DFT results

| Compound | Space group | Case | Functional | Remark | Result |
|---|---|---|---|---|---|
| SnLiBr₃ | R3c, #161 | (112̄0)-oriented surface, t_film = 3.6 Å | DFT (PBEsol) | - | nearest-neighbor distance averaged over all atoms 2.523 Å; slab thickness between the outermost nuclei 5.113 Å; shortest interatomic distance 2.482 Å |
| Sr2MgZn | P4/mmm | (110) surface, 8.2 Å film | r2SCAN meta-GGA | - | nearest-neighbor distance averaged over all atoms 3.344 Å; slab thickness between the outermost nuclei 5.628 Å; shortest interatomic distance 3.197 Å |
| Co3Al2Ge2 | Immm | +1% biaxial strain in the (100) plane, other dimensions held | r2SCAN meta-GGA | - | nearest-neighbor distance averaged over all atoms 2.387 Å; shortest center-to-vertex distance in the Al coordination polyhedron 2.432 Å; longest center-to-vertex distance in the Al coordination polyhedron 3.015 Å |
| RhMn₃ | Pm3̄m, #221 | (001) plane strained biaxially by +2.25%, remaining dimensions unchanged | DFT (PBEsol) | doubtful | nearest-neighbor distance averaged over all atoms 2.540 Å; shortest center-to-vertex distance in the Mn coordination polyhedron 2.540 Å; longest center-to-vertex distance in the Mn coordination polyhedron 2.568 Å |
| NiHf₃O | Cmcm, #63 | in the unit cell of Hf₃NiN | r2SCAN meta-GGA | - | nearest-neighbor distance averaged over all atoms 2.342 Å; average of the 6 shortest interatomic distances from the O site 2.277 Å |
| Al₂CuNiCo | P3m1, #156 | +4.5% shear deformation between [0001] and [11̄00] | r2SCAN meta-GGA | - | nearest-neighbor distance averaged over all atoms 2.374 Å; shortest center-to-vertex distance in the Ni coordination polyhedron 2.313 Å; longest center-to-vertex distance in the Ni coordination polyhedron 2.635 Å |
| silver thiophosphate | Pmn2₁, #31 | (100) plane strained biaxially by +1%, remaining dimensions unchanged | r2SCAN meta-GGA | - | nearest-neighbor distance averaged over all atoms 2.245 Å; shortest center-to-vertex distance in the S coordination polyhedron 2.052 Å; longest center-to-vertex distance in the S coordination polyhedron 2.076 Å |
| AlRu₂Nb | P4/mmm, #123 | (100) plane strained biaxially by -1.5%, remaining dimensions unchanged | r2SCAN meta-GGA | - | nearest-neighbor distance averaged over all atoms 2.629 Å; shortest center-to-vertex distance in the Al coordination polyhedron 2.618 Å; longest center-to-vertex distance in the Al coordination polyhedron 2.618 Å |
| Hf4TiNbN6 | P3m1 | +3.6% shear strain between [0001] and [1-100] | r2SCAN meta-GGA | - | nearest-neighbor distance averaged over all atoms 2.179 Å; shortest center-to-vertex distance in the Nb coordination polyhedron 2.216 Å; longest center-to-vertex distance in the Nb coordination polyhedron 2.284 Å |
| WMo3Se4Te4 | P3m1 | +1.12% shear strain between [1-100] and [11-20] | r2SCAN+D3(BJ) | - | nearest-neighbor distance averaged over all atoms 2.620 Å; shortest center-to-vertex distance in the Se coordination polyhedron 2.545 Å; longest center-to-vertex distance in the Se coordination polyhedron 2.559 Å |
| Sc₅Si₃ | I4/mcm, #140 | (101)-oriented surface, t_film = 11.9 Å | r2SCAN meta-GGA | - | nearest-neighbor distance averaged over all atoms 2.716 Å; slab thickness between the outermost nuclei 10.76 Å; shortest interatomic distance 2.618 Å |
| SnPb₃Se₄ | C2/m, #12 | in the unit cell of Pb₃SnS₄ | r2SCAN meta-GGA | - | nearest-neighbor distance averaged over all atoms 2.942 Å; average of the 6 shortest interatomic distances from the Se site 2.968 Å |
| Co2PdNi | P-6m2 | (11-20) surface, 6.4 Å film | r2SCAN meta-GGA | - | nearest-neighbor distance averaged over all atoms 2.404 Å; slab thickness between the outermost nuclei 5.539 Å; shortest interatomic distance 2.332 Å |
| silver aluminum sulfide | P3m1, #156 | (101̄0) plane strained biaxially by +1%, remaining dimensions unchanged | HSE06 hybrid DFT | - | nearest-neighbor distance averaged over all atoms 2.420 Å; shortest center-to-vertex distance in the S coordination polyhedron 2.384 Å; longest center-to-vertex distance in the S coordination polyhedron 2.783 Å |
| Zr₂HfS₂Se₂Te₂ | Cm, #8 | (001) plane strained biaxially by +2.4%, remaining dimensions unchanged | r2SCAN+D3(BJ) | - | nearest-neighbor distance averaged over all atoms 2.665 Å; shortest center-to-vertex distance in the S coordination polyhedron 2.499 Å; longest center-to-vertex distance in the S coordination polyhedron 2.601 Å |
| Ti2Br5Cl | Amm2 | on the lattice of Zr2Br5Cl | r2SCAN+D3(BJ) | - | nearest-neighbor distance averaged over all atoms 2.520 Å; average of the 8 shortest interatomic distances from the Ti site 2.693 Å |